r2SCAN with HSE06 band edges run on monoclinic zirconia, interstitial Ta, growth conditions most conducive to defect formation (remark: further charges may be stable) finished: formation energy with Fermi level at valence band top (charge +5) = -11.25 eV, formation energy with Fermi level at valence band top (charge +4) = -9.00 eV, formation energy with Fermi level at valence band top (charge +3) = -5.98 eV, formation energy with Fermi level at valence band top (charge +2) = -2.70 eV
r2SCAN with HSE06 band edges run on Sr2VN3 (C2/c, monoclinic), vacant N site, Wyckoff site 8f, x = 0.22, y = 0.34, z = 0.37, optimal growth conditions for forming this defect (remark: further charges may be stable) finished: formation energy with Fermi level at valence band top (charge +3) = -3.07 eV, formation energy with Fermi level at valence band top (charge +2) = -2.10 eV, formation energy with Fermi level at valence band top (charge +1) = -1.31 eV
r2SCAN+rVV10 with HSE06 band edges run on AgAl3As2Te2 (P-4m2, tetragonal), interstitial H, growth conditions most conducive to defect formation finished: formation energy with Fermi level at valence band top (charge +1) = 1.35 eV, formation energy with Fermi level at valence band top (charge 0) = 1.77 eV, formation energy with Fermi level at valence band top (charge -1) = 1.97 eV
r2SCAN with HSE06 band edges run on BaSb2B2O7 (R32, rhombohedral), Sb on the Ba site, growth conditions most conducive to defect formation (remark: further charges may be stable) finished: formation energy with Fermi level at valence band top (charge 0) = 2.59 eV
r2SCAN+rVV10 with HSE06 band edges run on CdGaSbSe (R3m, rhombohedral), C incorporated on the Sb sublattice, growth conditions most conducive to defect formation finished: formation energy with Fermi level at valence band top (charge 0) = 2.82 eV, formation energy with Fermi level at valence band top (charge -1) = 2.85 eV
r2SCAN with HSE06 band edges run on Ruddlesden-Popper Sr2HfO4 (I4/mmm, tetragonal), Cl incorporated on the O sublattice, Wyckoff site 4e at 0, 0, 0.16, growth conditions giving the lowest defect formation energy (remark: The perfect crystal gains by a distortion that a defect or a carrier set off in another calculation, so it is probably unstable at 0 K, and these numbers are for the undistorted form) finished: formation energy with Fermi level at valence band top (charge +1) = -2.93 eV, formation energy with Fermi level at valence band top (charge 0) = 2.34 eV
r2SCAN with HSE06 band edges run on hexagonal lanthanum oxide (P-3m1, trigonal), Cl incorporated on the O sublattice, 1a site (0, 0, 0), most favorable growth conditions for the defect (remark: further charges may be stable) finished: formation energy with Fermi level at valence band top (charge +1) = -3.12 eV
r2SCAN+rVV10 with HSE06 band edges run on Cu2Al2Te3Se (C2, monoclinic), N incorporated on the Se sublattice, growth conditions most conducive to defect formation finished: formation energy with Fermi level at valence band top (charge 0) = 2.92 eV, formation energy with Fermi level at valence band top (charge -1) = 2.98 eV
r2SCAN with HSE06 band edges run on X2-yttrium orthosilicate, vacant Si site, growth conditions most conducive to defect formation finished: formation energy with Fermi level at valence band top (charge +4) = 1.77 eV, formation energy with Fermi level at valence band top (charge +3) = 1.51 eV, formation energy with Fermi level at valence band top (charge +2) = 2.03 eV, formation energy with Fermi level at valence band top (charge +1) = 3.32 eV, formation energy with Fermi level at valence band top (charge 0) = 5.58 eV, formation energy with Fermi level at valence band top (charge -1) = 8.02 eV
r2SCAN+rVV10 with HSE06 band edges run on Sr3P4 (Fdd2), Si on P's site, site 16b at 0.08 0.5 1.0, in the growth that favours it most finished: formation energy with Fermi level at valence band top (charge +1) = 1.23 eV, formation energy with Fermi level at valence band top (charge 0) = 1.63 eV, formation energy with Fermi level at valence band top (charge -1) = 2.49 eV
r2SCAN with HSE06 band edges run on In3GaP4 (P-43m, cubic), vacant Ga site, growth conditions most conducive to defect formation finished: formation energy with Fermi level at valence band top (charge +3) = 1.35 eV, formation energy with Fermi level at valence band top (charge +2) = 1.83 eV, formation energy with Fermi level at valence band top (charge +1) = 1.80 eV, formation energy with Fermi level at valence band top (charge 0) = 2.97 eV, formation energy with Fermi level at valence band top (charge -1) = 4.27 eV, formation energy with Fermi level at valence band top (charge -2) = 5.07 eV
r2SCAN with HSE06 band edges run on wurtz-stannite Cu2CdSiSe4, Cd on the Cu site, growth conditions most conducive to defect formation (remark: further charges may be stable) finished: formation energy with Fermi level at valence band top (charge +1) = -0.11 eV, formation energy with Fermi level at valence band top (charge 0) = 1.44 eV
r2SCAN with HSE06 band edges run on LuBi(BO3)2 (R-3), Bi on Lu's site, in the growth that favours it most (remark: further charges may be stable) finished: formation energy with Fermi level at valence band top (charge 0) = 0.08 eV, formation energy with Fermi level at valence band top (charge -1) = 4.54 eV, formation energy with Fermi level at valence band top (charge -2) = 7.81 eV, formation energy with Fermi level at valence band top (charge -3) = 11.82 eV, formation energy with Fermi level at valence band top (charge -4) = 15.43 eV
r2SCAN with HSE06 band edges run on SrZr(PO4)2 (P-1), interstitial H, in the growth that favours it most finished: formation energy with Fermi level at valence band top (charge +1) = -2.05 eV, formation energy with Fermi level at valence band top (charge -1) = 6.64 eV
r2SCAN with HSE06 band edges run on HZO (P-4m2, tetragonal), vacant Zr site, growth conditions most conducive to defect formation finished: formation energy with Fermi level at valence band top (charge +1) = 4.05 eV, formation energy with Fermi level at valence band top (charge -1) = 7.52 eV, formation energy with Fermi level at valence band top (charge -3) = 11.67 eV, formation energy with Fermi level at valence band top (charge -4) = 12.94 eV
r2SCAN with HSE06 band edges run on Ga2GeO5 (Cmcm, orthorhombic), N incorporated on the O sublattice, 4c site at fractional coordinates (0, 0.26, 0.25), growth optimized for forming this defect (remark: further charges may be stable) finished: formation energy with Fermi level at valence band top (charge +1) = 1.77 eV, formation energy with Fermi level at valence band top (charge 0) = 3.15 eV, formation energy with Fermi level at valence band top (charge -1) = 4.78 eV
r2SCAN with HSE06 band edges run on WMoO6 (Amm2, orthorhombic), N incorporated on the O sublattice, Wyckoff site 4e at 0.5, 0.24, 0.34, growth conditions giving the lowest defect formation energy finished: formation energy with Fermi level at valence band top (charge 0) = 4.51 eV, formation energy with Fermi level at valence band top (charge -1) = 5.70 eV
r2SCAN+rVV10 with HSE06 band edges run on Zn2TeSe (P-4m2), Tb on Zn's site, in the growth that favours it most (remark: further charges may be stable) finished: formation energy with Fermi level at valence band top (charge +1) = 0.54 eV, formation energy with Fermi level at valence band top (charge -1) = 4.42 eV, formation energy with Fermi level at valence band top (charge -2) = 7.16 eV
r2SCAN with HSE06 band edges run on spinel ZnIn2O4 (Fd-3m), Cl on O's site, in the growth that favours it most (remark: further charges may be stable) finished: formation energy with Fermi level at valence band top (charge +1) = -1.90 eV
r2SCAN with HSE06 band edges run on KBOF2 (P2_1/c, monoclinic), Pr incorporated on the K sublattice, Wyckoff site 4e at 0.35, 0.72, 0.85, growth conditions giving the lowest defect formation energy (remark: further charges may be stable) finished: formation energy with Fermi level at valence band top (charge +2) = -6.52 eV, formation energy with Fermi level at valence band top (charge 0) = 5.82 eV
r2SCAN+rVV10 with HSE06 band edges run on BaLaAuSeS2 (Cmcm, orthorhombic), Mg incorporated on the La sublattice, growth conditions most conducive to defect formation finished: formation energy with Fermi level at valence band top (charge +1) = 1.33 eV, formation energy with Fermi level at valence band top (charge 0) = 1.59 eV, formation energy with Fermi level at valence band top (charge -1) = 1.87 eV
r2SCAN+rVV10 with HSE06 band edges run on Ag2CdGeTeSe3 (Cm, monoclinic), Al incorporated on the Ge sublattice, growth conditions most conducive to defect formation finished: formation energy with Fermi level at valence band top (charge 0) = 0.83 eV, formation energy with Fermi level at valence band top (charge -1) = 0.84 eV
r2SCAN with HSE06 band edges run on CaCuSF (P4/nmm), Cu on Ca's site, in the growth that favours it most finished: formation energy with Fermi level at valence band top (charge -3) = 8.47 eV
r2SCAN+rVV10 with HSE06 band edges run on Sn3O4 (P21/c), Sn vacancy, site 4e at 0.33 0.0 0.71, in the growth that favours it most (remark: further charges may be stable) finished: formation energy with Fermi level at valence band top (charge -2) = 6.16 eV